DFT results

compound; space group; method; r²SCAN adsorption energy E_ads of molecularly adsorbed CH4 [eV]
SmMo6S8(11-20) slab; R-3; r2SCAN meta-GGA; -0.24